With r²SCAN, we obtain for Bi$_{2}$Rh$_{2}$VY (Pmn2$_{1}$, No. 31) a V/N of 21.7 A^3/atom.

With r²SCAN, we obtain for Be on the B site paired with Mg on the B site (Be$_\text{B}$–Mg$_\text{B}$) in zinc-blende BN an E(0/-1) - E$_{VBM}$ of 0.37 eV and an E(-1/-2) - E$_{VBM}$ of 1.41 eV.

With r²SCAN, we obtain for LiSc2MgHg4 (R-3m) a N_3d(E$_{F}$) of Sc in states/(eV·Sc atom) of 0.78 and a N_5d(E$_{F}$) of Hg in states/(eV·Hg atom) of 0.017.

With GGA-PBEsol, we obtain for GaCuSr$_{2}$ (R3m, No. 160) a lowest optical-branch frequency at the BZ center (negative for an imaginary mode) of 73.59 cm-1, a phonon contribution to the basal-plane electrical resistivity at 300 K of 46.55 uOhm cm, a c-axis resistivity due to electron-phonon scattering at 300 K of 46.67 uOhm cm, an EPC constant λ of 0.385 and a mean free path l$_{e}$ of conduction electrons at 300 K of 7.240 nm.

Calculations on Bi$_{2}$In$_{2}$AuAg$_{3}$Sn$_{2}$ (P3m1, No. 156) with HSE06 (remark: doubtful: it includes the strain energy of another functional's geometry) yield a formation energy of 0.12 eV per atom.

Calculations on ZnUO4 (Cmmm) with r2SCAN shifted to the HSE06 gap + spin-orbit coupling yield a lowest photon energy with direct absorption coefficient α$_{dir}$ ≥ 1 μm⁻¹ of 3.58 eV, a theoretical absorption onset energy minus bandgap of 0.15 eV, a lowest photon energy with direct absorption coefficient α$_{dir}$ ≥ 10 μm⁻¹ of 3.86 eV, an α at 589 nm (direct transitions only) of 0.00 per μm and a η$_{max}$ of an ideal 0.5 μm thick solar cell (direct transitions only) of 1.0 %.

With r²SCAN, we obtain for Ag$_{8}$SF$_{6}$ (R-3, No. 148) (+0.5% biaxial strain in the (10-10) plane) a strain energy of 0.077 meV per atom and a ⟨σ$_{∥}$⟩ (tension positive) of 0.160 GPa.

With r²SCAN, we obtain for SnGa$_{3}$Y$_{4}$ (Pmm2, No. 25) an elastic constant C$_{11}$ of 133 GPa, an elastic constant C$_{12}$ of 50.6 GPa, an elastic constant C$_{13}$ of 32.9 GPa, an elastic constant C$_{22}$ of 117 GPa, an elastic constant C$_{23}$ of 41.4 GPa and an elastic constant C$_{33}$ of 149 GPa.

Calculations on amorphous Si73Sc20Ta7 oxide with r²SCAN (remark: a learned potential made the glass) yield a theoretical electronic band gap taking tail states into account of 4.132 eV.

With LDA, we obtain for Pb$_{2}$O$_{3}$(11-20) (R-3, No. 148) (11.5 Å film) (remark: doubtful: it includes the strain energy of another functional's geometry) an E$_{surf}$ of 0.81 J m-2.

Calculations on La4Mn3RuSi4 (P-4m2) with r²SCAN yield a logarithmic volume derivative of the magnetic moment of 0.53 and a K of 57.2 GPa.

With r2SCAN+rVV10, we obtain for Ag3SbSe4 (Pmn21) a formation energy of -0.12 eV per atom.

Calculations on TiBaGeO$_{5}$ (C2/c, No. 15) with r²SCAN yield a formation energy of -2.80 eV per atom.

With r²SCAN, we obtain for NpNiNaS$_{3}$ (Cmcm, No. 63) an energy above the hull (EAH) of 51 meV per atom, an E$_{coh}$ of 4.57 eV per atom, a crystallographic density D$_{x}$ of 5.39 g/cm³ and a formation enthalpy with spin-orbit coupling of -1.394 eV per atom.

Calculations on a pair of Cr_Hf and Hf_Cr antisite defects in CrHfP (Pnma, No. 62) (charge: 0) with r²SCAN yield an energy cost of swapping two nearby atoms of 2.55 eV.

With r²SCAN, we obtain for Cu$_{3}$Ti$_{2}$ (I4/mmm, No. 139) an elastic constant C$_{11}$ of 183 GPa, an elastic constant C$_{12}$ of 134 GPa, an elastic constant C$_{13}$ of 127 GPa, an elastic constant C$_{33}$ of 185 GPa, an elastic constant C$_{44}$ of 78.3 GPa and an elastic constant C$_{66}$ of 115 GPa.

Calculations on VWMo6 (P4/mmm) with r²SCAN yield a g(E$_{F}$) of 0.46 per eV per atom.

With r²SCAN, we obtain for UCuO$_{4}$ (P2$_{1}$/c, No. 14) (at 600 K) a κ$_{L}$,a of 4.6 W/(m·K), a κ$_{L}$,b of 3.7 W/(m·K) and a lattice thermal conductivity along the c axis of 3.5 W/(m·K).

With r2SCAN shifted to the HSE06 gap, we obtain for Na4CdUO6 (C2/m) a n$_{b}$(589 nm) of 1.87, a n (λ = 589 nm, E nearly ⊥ ab) of 1.95 and a principal refractive index at 589 nm (4° from a) of 1.95.

Calculations on Ag$_{4}$Mg$_{6}$Ba (P-6m2, No. 187) (+4.5% shear strain between [11-20] and [0001]) with r²SCAN yield a mean nearest-neighbour distance of 2.869 angstrom, a minimum first-shell coordination distance d$_{min}$ of Ag of 2.737 angstrom and a largest Ag–ligand distance in the first coordination shell of 2.957 angstrom.

With r²SCAN, we obtain for Pd5GaSb (P4/mmm) a g(E$_{F}$) of 0.15 per eV per atom.

With HSE06, we obtain for Re$_{2}$NbSe$_{2}$Te$_{4}$ (P3m1, No. 156) a DOS within ~0.2 eV of E$_{F}$ of 0.382 states/eV per atom, a spin polarization around the Fermi energy of 22.58 % and a max. atomic spin moment m$_{s}$ of 0.970 μ_B.

Calculations on VSr$_{2}$O$_{4}$ (Pna2$_{1}$, No. 33) with r2SCAN+U yield a net magnetic moment μ of 0.00 μ_B/atom.

With r²SCAN, we obtain for Ta3NbPt (P21/m) a volume-normalized absorption cross section of a small nanosphere in water (400–700 nm) of 13 μm²/μm³ and a volume-normalized absorption cross section of a small nanosphere in water (700–1350 nm) of 3.7 μm²/μm³.

Calculations on Al$_{2}$Y$_{5}$Sb (I4/mcm, No. 140) with r²SCAN yield a number of electrons outside the atoms per formula unit of 0.19.

With TASK, we obtain for SnIn$_{2}$ZnO$_{6}$ (R3, No. 146) a photon energy at which the absorption coefficient reaches 10 μm⁻¹ of 4.434 eV, an optical reflectivity at a wavelength of 589 nm of 9.719 %, a refractive index at a wavelength of 589 nm of 1.906, a k at 589 nm of 0.000, a refractive index at a wavelength of 193 nm of 2.082 and a k at 193 nm of 0.407.

With r²SCAN, we obtain for Gd$_{2}$H$_{4}$Se (R-3m, No. 166) a gadolinium electric field gradient (V$_{zz}$) of 6.92 ×10²¹ V/m², an EFG asymmetry (Gd) of 0.02, a magnitude of C$_{Q}$(Gd) of 212 MHz, a Gd NQR frequency ν$_{NQR}$ (highest line) of 106 MHz, a selenium electric field gradient (V$_{zz}$) of 3.71 ×10²¹ V/m² and an EFG asymmetry (Se) of 0.01.

Calculations on FeZnNa$_{4}$O$_{6}$ (C2, No. 5) with r2SCAN+U yield a zinc electric field gradient (V$_{zz}$) of 2.70 ×10²¹ V/m², an EFG asymmetry (Zn) of 0.48, a magnitude of C$_{Q}$(Zn) of 7.97 MHz, a Zn NQR frequency ν$_{NQR}$ (highest line) of 2.30 MHz, an iron electric field gradient (V$_{zz}$) of 1.71 ×10²¹ V/m² and an EFG asymmetry (Fe) of 0.82.

Calculations on IrCoHf$_{2}$ (P4/mmm, No. 123) with r²SCAN yield a μ_0M_s of 0.023 T and a spin polarization at E$_{F}$ of -3 %.

Calculations on RuMgY$_{2}$ (P4/mmm, No. 123) with r²SCAN yield an imaginary part of the interband dielectric function at 0.5 eV of 65, an imaginary part of the interband dielectric function at 0.75 eV of 24, an imaginary part of the interband dielectric function at 1 eV of 32, an imaginary part of the interband dielectric function at 1.25 eV of 23, an imaginary part of the interband dielectric function at 1.5 eV of 19 and an imaginary part of the interband dielectric function at 2 eV of 21.

Calculations on GaCl$_{3}$ (C2/m, No. 12) with HSE06+D3 yield a theoretical direct band gap of 5.68 eV.

With r2SCAN+rVV10, we obtain for ScLuCs$_{2}$S$_{4}$ (P-3m1, No. 164) a formation energy of -2.06 eV per atom.